Calculations on Hg2PbP2 (Cmcm) with PET-OMAD-S (machine-learned potential) yield a volume of the unit cell of 465.9 Å³, a number of formula units Z of 4 and a volume per atom of 23.29 Å³. Calculations on hafnium germanate (C2/m) with DFT (r2SCAN) yield a conventional cell volume of 304.8 Å³, a number of atoms in the cell of 24 and a volume per atom of 12.70 Å³. Calculations on CaMg3Ge8 (R-3m) with HISS yield a unit cell volume (hexagonal axes, Z = 3) of 774.5 Å³ and a volume per atom of 21.51 Å³. Calculations on Mg2ZnO3 (P-3m1) with hybrid DFT (HSE06) yield a cell volume V (Z = 1) of 56.64 Å³. Calculations on Nb2Ru3Al (P4/mmm) with PET-OMat-S (machine-learned potential) yield a volume of the conventional unit cell (6 atoms) of 91.53 Å³ and a volume per atom of 15.26 Å³. Calculations on CuIn31Sn16Se16 (P2) with r2SCAN+rVV10 yield a unit cell volume of 2051 Å³ and a number of atoms in the cell of 64. With EAM (force field), we obtain for Ti4AgCu3 (Amm2) (remark: doubtful: it relaxed to a cell whose proportions differ from the given one's by over 8%) a unit cell volume of 250.9 Å³ and a number of atoms in the cell of 16. With DFT (LDA), we obtain for NiAg (R-3m) a cell volume (hexagonal axes, 6 atoms) of 78.64 Å³. With PET-OMAD-S (machine-learned potential), we obtain for Cu3SbTeSe3 (Cm) a unit-cell volume (Z = 2) of 373.6 Å³ and a volume per atom of 23.35 Å³. With HSE06+D3, we obtain for ScClF2 (Cmcm) a unit-cell volume of 272.2 Å³ and a number of formula units Z of 4. Calculations on Ca2TiSnO6 (P4/mmm) with AM05 yield a unit cell volume of 123.6 Å³ and a number of atoms in the cell of 10. Calculations on Zr23RuN12 (Pmm2) with DFT (r2SCAN) yield a unit cell volume of 572.8 Å³ and a number of formula units Z of 1. Calculations on CrB-type scandium monosilicide (Cmcm) with r2SCAN-L yield a conventional cell volume (8 atoms) of 143.5 Å³. Calculations on NiGaAm3S7 (P63) with DFT (r2SCAN) yield a conventional cell volume of 514.8 Å³ and a number of formula units Z of 2. With r2SCAN+rVV10, we obtain for Zr3Pt2Ni (P21/m) a unit cell volume (12 atoms) of 217.8 Å³ and a volume per atom of 18.15 Å³. Calculations on Cd2Hg4Zn6Te3Se9 (Fmm2) with DFT (PBEsol) yield a volume of the conventional unit cell of 2570 Å³ and a number of formula units Z of 4. Calculations on tin disulfide (I-42d) with DFT (PBEsol) yield a unit-cell volume (Z = 4) of 332.3 Å³. Calculations on Mg2CdHgSe4 (Pm) with DFT (LDA) yield a cell volume V (8 atoms) of 216.9 Å³. With SevenNet-0 (machine-learned potential), we obtain for AgZnPO4 (I-4) a conventional cell volume (Z = 2) of 207.7 Å³. Calculations on antifluorite dipotassium oxide (Fm-3m) with DFT (LDA) yield a unit cell volume of 235.9 Å³ and a number of formula units Z of 4. With r2SCAN+U, we obtain for MnAu2O4 (I41/a) a conventional cell volume of 342.2 Å³, a number of formula units Z of 4 and a volume per atom of 12.22 Å³. Calculations on InAlSn4P2 (P-6m2) with DFT (PBE) yield a unit cell volume of 197.8 Å³ and a number of formula units Z of 1. Calculations on SnMo3SiN5 (R-3m) with r2SCAN+rVV10 yield a unit cell volume (hexagonal axes, 60 atoms) of 681.6 Å³. Calculations on Sr2Cu2MgO2Se2 (I4/mmm) with r2SCAN+D3(BJ)-ATM yield a unit cell volume (18 atoms) of 297.1 Å³.